r2SCAN+rVV10 with HSE06 band edges run on Pm-3m BaZrO3(100)/Ima2 Sr2In2O5(100) junction finished: valence band offset (film relative to the substrate) = -2.79 eV, conduction band offset (film relative to the substrate) = -0.41 eV
r2SCAN+rVV10 with HSE06 band edges run on F-43m GaSb(100) on Pm-3m SrTiO3(100) finished: valence band offset (film relative to the substrate) = 3.46 eV, conduction band offset (film relative to the substrate) = 0.74 eV
r2SCAN+rVV10 with HSE06 band edges run on Fm-3m NaH(100)/Fm-3m SrTe(100) junction finished: valence band offset (film relative to the substrate) = -0.99 eV, conduction band offset (film relative to the substrate) = 1.71 eV
r2SCAN+rVV10 with HSE06 band edges run on F-43m ZnSe(110)/Fm-3m PbSe(100) junction finished: valence band offset (film relative to the substrate) = -1.06 eV